* CuGaGe in F-43m: r2SCAN meta-GGA min. optical phonon freq. at Γ (imag. as negative) 143.8 cm-1, orientation-averaged linear thermal expansion coefficient αL(300 K) 16.89 ×10⁻⁶ K⁻¹, Gruneisen gamma at 300 K 1.958, isobaric heat capacity Cp at T = 300 K 74.40 J/(mol K), S at 298.15 K 111.84 J/(mol K)
* Ca2ZnIn2 in C2/m: r2SCAN meta-GGA energy above the convex hull 33 meV/atom, crystal binding energy relative to isolated atoms 2.57 eV atom⁻¹, electronic DOS g(EF) 0.54 per eV per atom, γ_band 6.35 mJ/(mol K²), mass density 4.67 g/cm^3
* YHf2P3 in Immm: r2SCAN meta-GGA energy above the convex hull 60 meV/atom, crystal binding energy relative to isolated atoms 6.02 eV atom⁻¹, electronic DOS g(EF) 0.32 per eV per atom, γ_band 4.50 mJ/(mol K²), mass density 7.75 g/cm^3, heat of formation with spin-orbit effects included -1.518 eV atom⁻¹
* RuIrSi2 in Cm: r2SCAN meta-GGA energy above the convex hull 100 meV/atom, crystal binding energy relative to isolated atoms 6.28 eV atom⁻¹, electronic DOS g(EF) 0.30 per eV per atom, γ_band 2.80 mJ/(mol K²), mass density 11.22 g/cm^3, heat of formation with spin-orbit effects included -0.581 eV atom⁻¹
* Ni2PdO4 in Cmmm: r2SCAN+U CV at 50 K 13.3 J/(mol K), CV at 100 K 46.9 J/(mol K), CV at 200 K 102.9 J/(mol K), CV at 298 K 133.0 J/(mol K), CV at 600 K 162.4 J/(mol K), CV at 1000 K 170.1 J/(mol K)
* MgScHf2N4 in Imma: r2SCAN meta-GGA energy above the convex hull 13 meV/atom, crystal binding energy relative to isolated atoms 6.59 eV atom⁻¹, electronic DOS g(EF) 0.14 per eV per atom, γ_band 2.72 mJ/(mol K²), mass density 8.84 g/cm^3, heat of formation with spin-orbit effects included -1.883 eV atom⁻¹
* Ba2InSnO6 in Fm-3m: r2SCAN meta-GGA energy above the convex hull 64 meV/atom, crystal binding energy relative to isolated atoms 4.92 eV atom⁻¹, electronic DOS g(EF) 0.59 per eV per atom, γ_band 14.0 mJ/(mol K²), mass density 6.80 g/cm^3, heat of formation with spin-orbit effects included -2.240 eV atom⁻¹
* Ti6Ga2C in Fm-3m, (111) surface, film thickness 14.0 Å: PBEsol+DMFT Sommerfeld constant 45.414 mJ/(mol K²)
* NbFeCoIn in F-43m: r2SCAN meta-GGA energy above the convex hull 128 meV/atom, crystal binding energy relative to isolated atoms 4.59 eV atom⁻¹, electronic DOS g(EF) 0.42 per eV per atom, γ_band 3.96 mJ/(mol K²), mass density 9.02 g/cm^3
* MgZnO2 in P3m1: r2SCAN meta-GGA CV at 50 K 10.4 J/(mol K), CV at 100 K 30.4 J/(mol K), CV at 200 K 61.6 J/(mol K), CV at 298 K 77.6 J/(mol K), CV at 600 K 93.2 J/(mol K), CV at 1000 K 97.2 J/(mol K)
* NiTi2V2N3 in P21/m: PET-OMat, harmonic, on a structure that the potential relaxed and DFT didn't MLIP ratio of the top to the bottom of the first phonon gap (1 if gapless) 1.17, MLIP zero-point energy E_ZPE 63.0 meV/atom, vibrational entropy at 298 K by a learned potential 154.4 J/(mol K)
* Hf2Zn in I4/mmm: r2SCAN meta-GGA energy above the convex hull 0.0 meV/atom, crystal binding energy relative to isolated atoms 4.93 eV atom⁻¹, electronic DOS g(EF) 0.67 per eV per atom, γ_band 4.74 mJ/(mol K²), mass density 11.98 g/cm^3, heat of formation with spin-orbit effects included -0.203 eV atom⁻¹
* Fe5GaAl4 in P4/mmm, (110) surface, film thickness 4.0 Å: PBEsol+DMFT Sommerfeld constant 158.6 mJ/(mol K²)
* Ba2In3GaAl4 in P-4m2: r2SCAN meta-GGA energy above the convex hull 37 meV/atom, crystal binding energy relative to isolated atoms 3.22 eV atom⁻¹, electronic DOS g(EF) 0.22 per eV per atom, γ_band 5.2 mJ/(mol K²), mass density 5.13 g/cm^3
* CaYRh2 in Fm-3m: r2SCAN meta-GGA energy above the convex hull 33 meV/atom, crystal binding energy relative to isolated atoms 4.88 eV atom⁻¹, electronic DOS g(EF) 0.35 per eV per atom, γ_band 3.28 mJ/(mol K²), mass density 7.09 g/cm^3
* CaZrP2 in R-3m: r2SCAN meta-GGA S at 298.15 K 105.80 J/(mol K)
* Ni-substituted Cu3Sb (4 of 18 Cu sites): r2SCAN meta-GGA relative formation volume -14.4 %, formation energy 0.0407 eV/atom, E_hull (compound itself excluded from the hull) 0.13 eV/atom
* Sr3IrGa3 in C2/m: r2SCAN meta-GGA energy above the convex hull 40 meV/atom, crystal binding energy relative to isolated atoms 3.51 eV atom⁻¹, electronic DOS g(EF) 0.78 per eV per atom, γ_band 12.95 mJ/(mol K²), mass density 5.81 g/cm^3, heat of formation with spin-orbit effects included -0.505 eV atom⁻¹
* glassy Fe71B29: r2SCAN meta-GGA (remark: a learned potential made the glass) vibrational entropy S_vib at 300 K 2.71 k_B per atom, zero-point energy 55.1 meV/atom
* LaPtGa2 in Cmcm: r2SCAN meta-GGA energy above the convex hull 0.0 meV/atom, crystal binding energy relative to isolated atoms 4.84 eV atom⁻¹, electronic DOS g(EF) 0.60 per eV per atom, γ_band 5.68 mJ/(mol K²), mass density 9.23 g/cm^3, heat of formation with spin-orbit effects included -1.007 eV atom⁻¹
* amorphous C90H10 at 2.588 g/cm³: r2SCAN+rVV10 (remark: a learned potential made the glass) vibrational entropy S_vib at 300 K 0.545 k_B per atom, zero-point energy 184 meV/atom
* columbite titania (TiO2): r2SCAN, quasi-harmonic to first order, at constant pressure, with the electrons' part, if any r2SCAN isobaric heat capacity at 300 K 56.1 J/(mol K) [measured: TiO2 (phase not stated): heat capacity = 55 J/(mol K) (298 K)]
* ScMg5Pt6 in Cmmm: r2SCAN meta-GGA energy above the convex hull 0.0 meV/atom, crystal binding energy relative to isolated atoms 4.88 eV atom⁻¹, electronic DOS g(EF) 0.23 per eV per atom, γ_band 6.5 mJ/(mol K²), mass density 11.7 g/cm^3, heat of formation with spin-orbit effects included -0.953 eV atom⁻¹
* VWAl in P3m1, (11-20) surface, film thickness 4.3 Å: PBEsol+DMFT Sommerfeld constant 7.320 mJ/(mol K²)
* amorphous Ti80Bi20 oxide: r2SCAN+rVV10 (remark: a learned potential made the glass) vibrational entropy S_vib at 300 K 2.31 k_B per atom, zero-point energy 70.0 meV/atom
* aluminate sodalite Ca4Al6O12Te: r2SCAN, harmonic, at constant volume CV(298 K) from r2SCAN harmonic phonons 407 J/(mol K)
* BaScPt2Ga2 in P-3m1: r2SCAN meta-GGA energy above the convex hull 9 meV/atom, crystal binding energy relative to isolated atoms 4.88 eV atom⁻¹, electronic DOS g(EF) 0.52 per eV per atom, γ_band 7.38 mJ/(mol K²), mass density 8.99 g/cm^3, heat of formation with spin-orbit effects included -1.017 eV atom⁻¹
* TlCrBr3 in Pm-3m: r2SCAN+U+rVV10 energy above the convex hull 36 meV/atom, electronic DOS g(EF) 0.16 per eV per atom, γ_band 1.85 mJ/(mol K²), mass density 5.86 g/cm^3, heat of formation with spin-orbit effects included -0.887 eV atom⁻¹
* amorphous Ge30Se61Te9: r2SCAN+rVV10 (remark: a learned potential made the glass) vibrational entropy S_vib at 300 K 4.90 k_B per atom, zero-point energy 27.7 meV/atom
* PrPmIn2Te4 in P2/m: r2SCAN+rVV10 (remark: 4f levels left out) energy above the convex hull 44 meV/atom, electronic DOS g(EF) 0.03 per eV per atom, γ_band 0.48 mJ/(mol K²), mass density 6.11 g/cm^3, heat of formation with spin-orbit effects included -1.141 eV atom⁻¹
* ScInS3 in Cmc21: r2SCAN+rVV10 CV at 50 K 30.0 J/(mol K), CV at 100 K 65.0 J/(mol K), CV at 200 K 101.0 J/(mol K), CV at 298 K 113.0 J/(mol K), CV at 600 K 121.5 J/(mol K), CV at 1000 K 123.5 J/(mol K)
* pyrochlore Tl2Pt2O7: r2SCAN meta-GGA CV at 50 K 41 J/(mol K), CV at 100 K 89 J/(mol K), CV at 200 K 164 J/(mol K), CV at 298 K 207 J/(mol K), CV at 600 K 253 J/(mol K), CV at 1000 K 266 J/(mol K)